Simulation summary

Formula & Space group & Method & m$_e$* [m0] \\
\hline
ordered Cd$_{0.5}$Zn$_{0.5}$S & Cm, monoclinic & PBEsol & 0.14 \\
C$_5$FeO$_5$ & C2/c, monoclinic & rVV10 & 4.64 \\
KAgMgS2 & P2/c & r2SCAN+rVV10 & 0.49 \\
C$_{11}$H$_{19}$ClN$_2$Pd & P-1, triclinic & r2SCAN+rVV10 & 4.50 \\